DFT results

DFT-r2SCAN predicts that trigonal Ti$_{2}$MoTc$_{2}$Co [P$\bar{3}$m1, no. 164] has a magnetic moment of 1.11 μB per formula unit.

r2SCAN+rVV10 gives tetragonal LiGaSnS$_{4}$ [I$\bar{4}$, no. 82] a magnetic moment of 0.00 μB per formula unit.

DFT-r2SCAN gives Ti3WO [Pm-3m] a magnetic moment of 0.00 μB per formula unit.

r2SCAN+rVV10 predicts that CaCl2 [P42/nmc] has a magnetic moment of 0.00 μB per formula unit.